First-principles data

Q: What does r²SCAN+U give for monoclinic ferrous oxide (FeO) in C2/c, no. 15?
A: The conventional cell volume is 82.40 Å³ and the number of formula units Z is 4.

Q: What does r²SCAN+rVV10 give for triclinic AgBi2F12 in P-1, no. 2?
A: The conventional cell volume (15 atoms) is 213.6 Å³ and the volume per atom is 14.24 Å³.

Q: What does r²SCAN-L give for tetragonal ordered Ta0.75Nb0.25Cr2 in P-4m2, no. 115?
A: The conventional cell volume (12 atoms) is 163.8 Å³.

Q: What does DFT-PBE give for 2H-silicon carbide?
A: The conventional cell volume (4 atoms) is 42.21 Å³ and the volume per atom is 10.55 Å³.

Q: What does SevenNet-0 (machine-learned potential) give for tetragonal ordered Zr0.5Ti0.5O2 in I4_1/a, no. 88?
A: The conventional cell volume (24 atoms) is 264.8 Å³.

Q: What does DFT-r2SCAN give for monoclinic SrSb3 in C2/m, no. 12?
A: The conventional cell volume is 528.0 Å³ and the number of atoms in the cell is 16.

Q: What does HSE06+D3 give for monoclinic Sc2TeSeCl2 in C2/c, no. 15?
A: The conventional cell volume is 652.6 Å³, the number of atoms in the cell is 24 and the volume per atom is 27.19 Å³.

Task: estimate the DFT-r2SCAN result for orthorhombic TaTiWMo in Pmmn, no. 59.
Answer: conventional cell volume 131.1 Å³ and number of atoms in the cell 8

Q: What does HSEsol give for Hf2N2Te in Immm?
A: The conventional cell volume (Z = 6) is 561.9 Å³.

Task: estimate the r²SCAN+D3(BJ)-ATM result for pyrite-type germanium oxide.
Answer: conventional cell volume (Z = 4) 102.9 Å³ and volume per atom 8.575 Å³

Q: What does PET-MAD-S 1.6+D3(BJ) (machine-learned potential) give for monoclinic SiZrO4 in P2_1, no. 4?
A: The conventional cell volume is 119.3 Å³, the number of atoms in the cell is 12 and the volume per atom is 9.939 Å³.

Task: estimate the DFT-r2SCAN result for orthorhombic HoPt in Pnma, no. 62.
Answer: conventional cell volume (8 atoms) 172.0 Å³ and volume per atom 21.50 Å³

Q: What does DFT-PBE give for MgCdHf2O6 in R3?
A: The conventional cell volume (hexagonal axes) is 377.8 Å³, the number of formula units Z is 3 and the volume per atom is 12.59 Å³.

Task: estimate the DFT-PBE result for rhombohedral ordered Mg0.4Hg0.2Zn0.4Te in R3m, no. 160.
Answer: conventional cell volume (hexagonal axes) 987.6 Å³ and number of atoms in the cell 30

Q: What does DFT-r2SCAN give for orthorhombic Zr4N3O in Cmmm, no. 65?
A: The conventional cell volume (16 atoms) is 193.7 Å³ and the volume per atom is 12.10 Å³.

Q: What does PBE+D3(BJ) give for 2H-WSSe in P63mc?
A: The conventional cell volume is 111.3 Å³ and the number of formula units Z is 2.

Task: estimate the LAK result for rock-salt niobium(IV) carbide in Fm-3m, no. 225.
Answer: conventional cell volume 91.76 Å³, number of atoms in the cell 8 and volume per atom 11.47 Å³

Task: estimate the DFT-PBE result for tausonite (strontium titanium oxide).
Answer: conventional cell volume 61.06 Å³ and number of atoms in the cell 5

Q: What does PET-OMAD-S (machine-learned potential) give for InGeBi in Cm?
A: The conventional cell volume (Z = 4) is 309.0 Å³.

Task: estimate the DFT-HSE06 result for monoclinic B2C in Cm, no. 8.
Answer: conventional cell volume 170.8 Å³ and number of atoms in the cell 18

Q: What does DFT-HSE06 give for tetragonal HgZn3Te4 in I-42m, no. 121?
A: The conventional cell volume is 487.0 Å³ and the number of formula units Z is 2.

Q: What does DFT-r2SCAN give for FeInZrSe3 in Cmcm?
A: The conventional cell volume (24 atoms) is 569.8 Å³ and the volume per atom is 23.74 Å³.

Q: What does DFT-r2SCAN give for monoclinic Sr3Zn2Si4 in C2/m, no. 12?
A: The conventional cell volume (Z = 2) is 421.0 Å³.

Task: estimate the DFT-PBEsol result for orthorhombic cesium selenate (Cs2SeO4) in Fmmm, no. 69.
Answer: conventional cell volume (Z = 4) 480.7 Å³